DFT results

formula & space group & case & functional & remark & result \\
\hline
ZrGaSb & Fdd2 & - & r2SCAN & - & reflectance (450 nm) 51 %; reflectance (550 nm) 52 %; reflectance (633 nm) 54 %; reflectance (650 nm) 54 % \\
SiGe(110) with a Ba$_2$MgWO$_6$(110) overlayer & - & - & r2SCAN+rVV10 & - & work of separation 1.38 J/m²; shortest distance across 1.73 Å; interface dipole -1.98 eV \\
Hg$_5$Sn$_2$S$_7$ & C2/m & pressure: 2 GPa & mTASK & - & reflectance at 589 nm 32.28 %; refractive index at 589 nm 1.678; extinction coefficient at 589 nm 1.655; refractive index at 193 nm 1.326; extinction coefficient at 193 nm 1.728 \\
HfZrSnSe$_6$ & P3m1 & - & TPSS & doubtful: it includes the strain energy of another functional's geometry & formation energy -0.79 eV per atom \\
Y$_5$ScSe$_6$ & C2/m & - & r2SCAN & - & plasma frequency 5.50 eV; rms Fermi velocity 7.18 ×10⁵ m/s; resistivity times mean free path 12.3 ×10⁻¹⁶ Ω m²; lowest plasma frequency 5.37 eV; highest plasma frequency 5.69 eV; resistivity times mean free path along best axis 11.7 ×10⁻¹⁶ Ω m² \\
CaScBO4 & P21/m & - & r2SCAN & - & distance to the next valence band 0.62 eV \\
Y3PtIn5 & P-62m & - & r2SCAN & - & elastic constant (C11) 133 GPa; elastic constant (C12) 48.2 GPa; elastic constant (C13) 53.1 GPa; elastic constant (C33) 130 GPa; elastic constant (C44) 63.7 GPa \\
BeCdHgZnS$_4$ & Pm & - & HSE06 & - & lowest optical phonon at the zone centre (negative if imaginary) 37.74 cm⁻¹ \\